DFT results

Ge(111) terminated with 2/3 ML CN and 1/3 ML NC under +0.7% strain by LDA → grafting energy E$_{graft}$ 0.231 eV per site, ionisation energy 8.75 eV, electron affinity 8.75 eV
(111) surface of diamond strained by −1% and fully terminated with equal numbers of fluorine, hydrogen and nitrogen atoms by LDA → grafting energy E$_{graft}$ 0.523 eV per site, ionisation energy 6.16 eV, electron affinity 2.01 eV
3C-SiC(111) Si face with a mixed CN/Sb (2:1) termination at a strain of −0.5% by GGA-PBEsol → grafting energy E$_{graft}$ 0.442 eV per site